## ordered Hf₀.₅Zr₀.₅O₂ (space group Pc), La incorporated on the Zr sublattice (La_Zr), atomically ordered alloy
PBE0 results
(0/−1) defect level above the top of the valence band: 1.12 eV

## C (space group Fd-3m), Sn on C's site next to a vacancy of C
r2SCAN results
(+2/+1) defect level above the top of the valence band: -0.25 eV
(+1/0) defect level above the top of the valence band: 0.44 eV
(0/−1) defect level above the top of the valence band: 1.86 eV
(−1/−2) defect level above the top of the valence band: 2.71 eV

## CdZn4Se4S (space group Imm2), F on S's site
r2SCAN with HSE06 band edges results
(+1/−1) defect level above the top of the valence band: 1.75 eV
(+1/−1) defect level below the bottom of the conduction band: 0.55 eV

## CaO2 (space group C2/c), Cl on O's site
r2SCAN with HSE06 band edges results
(+1/0) defect level above the top of the valence band: 1.41 eV
(+1/0) defect level below the bottom of the conduction band: 3.89 eV
(0/−1) defect level above the top of the valence band: 1.88 eV
(0/−1) defect level below the bottom of the conduction band: 3.43 eV

## YScO₃ (space group Ibca), Zr incorporated on the Sc sublattice (Zr_Sc), 8c lattice site at (0.46, 0, 0.25) in reduced coordinates
DD-RSH-CAM results
(+1/0) defect level above the top of the valence band: 5.93 eV
(+1/0) defect level below the bottom of the conduction band: 1.01 eV
(0/−1) defect level above the top of the valence band: 6.16 eV
(0/−1) defect level below the bottom of the conduction band: 0.78 eV
(−1/−2) defect level above the top of the valence band: 6.54 eV
(−1/−2) defect level below the bottom of the conduction band: 0.40 eV

## SrSnO₃ (space group Cmcm), N incorporated on the O sublattice (N_O), Wyckoff site 8f, x = 0, y = 0.37, z = 0.55
r2SCAN with HSE06 band edges results
remark: further charges may be stable
(0/−1) defect level above the top of the valence band: 2.78 eV
(0/−1) defect level below the bottom of the conduction band: 1.34 eV

## diamond-cubic Ge (space group Fd3̄m), substitutional I (I_Ge)
r2SCAN with HSE06 band edges results
remark: further charges may be stable
(+2/+1) defect level above the top of the valence band: 0.31 eV
(+2/+1) defect level below the bottom of the conduction band: 0.45 eV
(0/−2) defect level above the top of the valence band: 0.71 eV
(0/−2) defect level below the bottom of the conduction band: 0.06 eV

## PdF4 (space group Fdd2), F vacancy, site 16b at 0.11 0.09 0.78
DD-RSH-CAM results
(+1/0) defect level above the top of the valence band: 0.44 eV
(+1/0) defect level below the bottom of the conduction band: 5.08 eV
(0/−1) defect level above the top of the valence band: 5.27 eV
(0/−1) defect level below the bottom of the conduction band: 0.25 eV

## CuMg2AlSe4 (space group I-42m), V on Mg's site
DD-RSH-CAM results
(+3/+1) defect level above the top of the valence band: 0.98 eV
(+3/+1) defect level below the bottom of the conduction band: 2.71 eV
(+1/0) defect level above the top of the valence band: 1.08 eV
(+1/0) defect level below the bottom of the conduction band: 2.61 eV

## cubic InP (space group F4̄3m), O incorporated on the P sublattice adjacent to a vacant P site (O_P–Va_P)
r2SCAN results
remark: the host may rearrange around O_P–v_P(+2); the host may rearrange around O_P–v_P(0)
(+2/0) defect level above the top of the valence band: 0.44 eV

## amorphous zinc-tin-oxygen (20 at.% Zn, 20 at.% Sn and 60 at.% O), vacant O site (Va_O), mean of the individual site values
HSE06 results
remark: this method failed its lab check; a learned potential made the glass
(+1/0) defect level above the top of the valence band: 2.04 eV
(+1/0) defect level below the bottom of the conduction band: 0.48 eV
(+2/0) defect level above the top of the valence band: 2.47 eV
(+2/0) defect level below the bottom of the conduction band: 0.04 eV

## TmAcWO6 (space group P312), Zr on Ac's site
r2SCAN with HSE06 band edges results
remark: further charges may be stable; 4f levels left out
(+1/0) defect level above the top of the valence band: 3.67 eV
(+1/0) defect level below the bottom of the conduction band: 1.00 eV

## BiScO₄ (space group Cmmm), vacant Sc site (Va_Sc)
r2SCAN with HSE06 band edges results
(+3/+2) defect level above the top of the valence band: 0.79 eV
(+3/+2) defect level below the bottom of the conduction band: 0.95 eV
(+2/+1) defect level above the top of the valence band: 0.90 eV
(+2/+1) defect level below the bottom of the conduction band: 0.85 eV

## InAlTe₃ (space group Cc), Te on the Al site (Te_Al)
r2SCAN+rVV10 with HSE06 band edges results
remark: further charges may be stable
(0/−1) defect level above the top of the valence band: 0.71 eV
(0/−1) defect level below the bottom of the conduction band: 0.89 eV
(−1/−3) defect level above the top of the valence band: 1.46 eV
(−1/−3) defect level below the bottom of the conduction band: 0.15 eV

## Sr₂CuO₂Br (space group R3̄m), O on the Br site (O_Br)
r2SCAN with HSE06 band edges results
remark: further charges may be stable
(0/−1) defect level above the top of the valence band: 1.18 eV
(0/−1) defect level below the bottom of the conduction band: 3.00 eV

## Ba₃Si₂B₆O₁₆ (space group P1̄), vacant O site (Va_O), 2i position, fractional coordinates 0.37, 0.95, 0.2
HSE06 results
remark: further charges may be stable
(+2/0) defect level above the top of the valence band: 3.49 eV
(+2/0) defect level below the bottom of the conduction band: 3.88 eV